{"compound": "MnEuSbF", "space_group": "P4/nmm", "method": "r2SCAN", "phonon entropy S_ph(50 K) [J/(mol K)]": 20.4, "phonon entropy S_ph(100 K) [J/(mol K)]": 56.4, "phonon entropy S_ph(200 K) [J/(mol K)]": 112.4, "phonon entropy S_ph(298 K) [J/(mol K)]": 149.2, "phonon entropy S_ph(600 K) [J/(mol K)]": 217.2, "phonon entropy S_ph(1000 K) [J/(mol K)]": 267.6}
{"compound": "AgPt3", "space_group": "Cmmm", "method": "r2SCAN", "E_above_hull [meV per atom]": 6, "cohesive energy [eV per atom]": 5.01, "density of states at the Fermi energy [per eV per atom]": 0.80, "bare Sommerfeld coefficient [mJ/(mol K²)]": 7.56, "theoretical density [g/cc]": 18.44, "ΔH_f (incl. SOC) [eV per atom]": -0.022}
{"compound": "amorphous Ta74Si26", "method": "r2SCAN", "remark": "a learned potential made the glass", "DOS at E_F [per eV per atom]": 0.56, "bare Sommerfeld coefficient [×10⁻⁴ k_B/K per atom]": 1.6}
{"compound": "In3IrZr12", "space_group": "P4/mmm", "method": "r2SCAN", "E_above_hull [meV per atom]": 75, "cohesive energy [eV per atom]": 5.45, "density of states at the Fermi energy [per eV per atom]": 0.96, "bare Sommerfeld coefficient [mJ/(mol K²)]": 36.0, "theoretical density [g/cc]": 7.79, "ΔH_f (incl. SOC) [eV per atom]": -0.296}
{"compound": "glassy Hf0.46Al0.44La0.05Si0.05OxNy (N/(N+O) = 0.05)", "method": "r²SCAN+rVV10", "remark": "a learned potential made the glass", "vibrational entropy S_vib at 300 K [k_B per atom]": 2.09, "zero-point vibrational energy [meV per atom]": 78.3}
{"compound": "W2Nb2S7Te", "space_group": "P3m1", "method": "PBEsol+DMFT", "Sommerfeld coefficient γ [mJ/(mol K²)]": 28.12}
{"compound": "spinel Rh2MgO4", "method": "r2SCAN", "molar heat capacity at constant volume at 50 K [J/(mol K)]": 9.8, "molar heat capacity at constant volume at 100 K [J/(mol K)]": 36.4, "molar heat capacity at constant volume at 200 K [J/(mol K)]": 93.1, "molar heat capacity at constant volume at 298 K [J/(mol K)]": 126.7, "molar heat capacity at constant volume at 600 K [J/(mol K)]": 160.3, "molar heat capacity at constant volume at 1000 K [J/(mol K)]": 169.4}
{"compound": "SnCu2BaSeS3", "space_group": "P1", "method": "r²SCAN+rVV10", "phonon entropy S_ph(50 K) [J/(mol K)]": 48.8, "phonon entropy S_ph(100 K) [J/(mol K)]": 119.2, "phonon entropy S_ph(200 K) [J/(mol K)]": 225.6, "phonon entropy S_ph(298 K) [J/(mol K)]": 296.8, "phonon entropy S_ph(600 K) [J/(mol K)]": 431.2, "phonon entropy S_ph(1000 K) [J/(mol K)]": 532.0}
{"compound": "Sc2NiPt", "space_group": "P4/mmm", "method": "r2SCAN", "E_above_hull [meV per atom]": 12, "cohesive energy [eV per atom]": 5.49, "density of states at the Fermi energy [per eV per atom]": 0.61, "bare Sommerfeld coefficient [mJ/(mol K²)]": 5.80, "theoretical density [g/cc]": 8.51, "ΔH_f (incl. SOC) [eV per atom]": -0.885}
{"compound": "CoPt3", "space_group": "Pm-3m", "system": "+3.6% shear strain between [110] and [001]", "method": "PBEsol+DMFT", "Sommerfeld coefficient γ [mJ/(mol K²)]": 88.60}
{"compound": "ErSiO", "space_group": "R-3m", "method": "r²SCAN, quasi-harmonic to first order, at constant pressure, with the electrons' part, if any", "C_p(300 K) from r2SCAN [J/(mol K)]": 63.3}
{"compound": "V3KF9", "space_group": "Amm2", "method": "r²SCAN+U", "E_above_hull [meV per atom]": 3, "density of states at the Fermi energy [per eV per atom]": 0.25, "bare Sommerfeld coefficient [mJ/(mol K²)]": 7.7, "theoretical density [g/cc]": 3.15}
{"compound": "α-Zr5Si4", "experiment": "density 5.682 g/cm³ (X-ray)", "method": "r2SCAN", "E_above_hull [meV per atom]": 0.0, "cohesive energy [eV per atom]": 6.19, "density of states at the Fermi energy [per eV per atom]": 0.52, "bare Sommerfeld coefficient [mJ/(mol K²)]": 10.98, "theoretical density [g/cc]": 5.67}
{"compound": "Zn4Pt2Ni3", "space_group": "C2/m", "method": "r2SCAN", "E_above_hull [meV per atom]": 60, "cohesive energy [eV per atom]": 3.81, "density of states at the Fermi energy [per eV per atom]": 0.47, "bare Sommerfeld coefficient [mJ/(mol K²)]": 9.99, "theoretical density [g/cc]": 12.02, "ΔH_f (incl. SOC) [eV per atom]": -0.334}
{"compound": "VHfRu2N4", "space_group": "R3m", "method": "PBEsol+DMFT", "Sommerfeld coefficient γ [mJ/(mol K²)]": 47.704}
{"compound": "AlZnAuCu", "space_group": "F-43m", "method": "r2SCAN", "E_above_hull [meV per atom]": 73, "cohesive energy [eV per atom]": 3.31, "density of states at the Fermi energy [per eV per atom]": 0.18, "bare Sommerfeld coefficient [mJ/(mol K²)]": 1.64, "theoretical density [g/cc]": 10.25, "ΔH_f (incl. SOC) [eV per atom]": -0.230}
{"compound": "tetradymite-type Hf2PTe2", "method": "r²SCAN+rVV10", "E_above_hull [meV per atom]": 0.0, "cohesive energy [eV per atom]": 5.56, "density of states at the Fermi energy [per eV per atom]": 0.29, "bare Sommerfeld coefficient [mJ/(mol K²)]": 3.40, "theoretical density [g/cc]": 8.64, "ΔH_f (incl. SOC) [eV per atom]": -1.174}
{"compound": "zincblende copper(I) iodide (CuI)", "experiment": "linear thermal expansion coefficient 19.2 10⁻⁶/K, heat capacity 54 J/(mol K) (zincblende), standard entropy 96.7 J/(mol K) (298 K)", "method": "LDA", "orientation-averaged linear thermal expansion coefficient α_L(300 K) [×10⁻⁶ K⁻¹]": 11.51, "overall Grueneisen parameter (T = 300 K)": 1.229, "C_p(300 K) [J/(mol K)]": 49.00, "absolute entropy at 298.15 K [J/(mol K)]": 86.10}
{"compound": "dichromium carbide (Cr2C)", "space_group": "I4/mcm", "method": "PBEsol+DMFT", "Sommerfeld coefficient γ [mJ/(mol K²)]": 7.656}
{"compound": "Mo2BiS2", "space_group": "P21/m", "method": "r2SCAN", "E_above_hull [meV per atom]": 73, "cohesive energy [eV per atom]": 4.40, "density of states at the Fermi energy [per eV per atom]": 0.39, "bare Sommerfeld coefficient [mJ/(mol K²)]": 4.60, "theoretical density [g/cc]": 7.63, "ΔH_f (incl. SOC) [eV per atom]": -0.499}
{"compound": "NiZr3O", "space_group": "Cmcm", "system": "+0.75% biaxial strain in the (010) plane", "method": "PBEsol+DMFT", "Sommerfeld coefficient γ [mJ/(mol K²)]": 8.925}
{"compound": "Ag14CuMg", "space_group": "Amm2", "method": "r2SCAN", "E_above_hull [meV per atom]": 30, "cohesive energy [eV per atom]": 2.86, "density of states at the Fermi energy [per eV per atom]": 0.29, "bare Sommerfeld coefficient [mJ/(mol K²)]": 11.0, "theoretical density [g/cc]": 9.75}
{"compound": "Al2IrMn2B2", "space_group": "Cmmm", "system": "on the lattice of Mn2CoAl2B2", "method": "PBEsol+DMFT", "Sommerfeld coefficient γ [mJ/(mol K²)]": 19.880}
{"compound": "MoZrTi2C4", "space_group": "Pmmm", "method": "PBEsol+DMFT", "Sommerfeld coefficient γ [mJ/(mol K²)]": 8.152}